Calculated properties

Crystal & Symmetry & Case & Theory & Remark & Result \\
\hline
RbAg2TaTe4 & #40 & - & r2SCAN+rVV10 & - & ⟨q_Bader⟩(Rb) 0.84 e; ⟨q_Bader⟩(Ag) 0.03 e; ⟨q_Bader⟩(Ta) 1.41 e; ⟨q_Bader⟩(Te) -0.58 e \\
CaCuO2 & #12 & - & r2SCAN+U & - & ρ 4.64 g/cm³; formation energy with respect to competing phases 47 meV/atom \\
Ca3MoO6 & #12 & hole carriers & HSE06 + SOC & The holes are so heavy that they may hop rather than move in bands, which the calculation assumes & highest power factor normalised by the relaxation time at 300 K 19 ×10¹⁰ W/(m K² s); highest power factor normalised by the relaxation time at 600 K 24 ×10¹⁰ W/(m K² s); highest power factor normalised by the relaxation time at 900 K 26 ×10¹⁰ W/(m K² s) \\
Sr6SbAs2P & #14 & - & r2SCAN+rVV10 shifted to the HSE06 gap & - & theoretical E_onset − Eg 0.15 eV; threshold energy for direct absorption of 10 per micrometer 2.13 eV; direct optical absorption coefficient α at λ = 589 nm 7.8 per μm; ideal solar cell efficiency for a 0.5 μm thick absorber with direct absorption only 27.4 % \\
KCrTe2 & #166 & - & r2SCAN+rVV10 fit to orders & - & magnon band width W_mag (fit to spin configurations) 106 meV; paramagnetic Curie temperature θp by total-energy mapping of magnetic orders 405 K; mean-field TC from exchange constants fitted to the energies of magnetic configurations 405 K \\
C26H24N6O4 & #2 & - & r2SCAN+rVV10 & - & nitrogen 2p occupation number per atom 3.4; mean energy of the filled nitrogen 2p states measured from the valence band edge -5.60 eV \\
CsKZnSn & #11 & - & r2SCAN & - & electric field gradient (EFG) Vzz at tin nuclei -2.24 ×10²¹ V/m²; tin electric field gradient (EFG) asymmetry parameter 0.35 \\
C23H45N3O3 & #1 & - & r2SCAN+rVV10 & - & nitrogen 2p occupation number per atom 3.8; mean energy of the filled nitrogen 2p states measured from the valence band edge -4.81 eV \\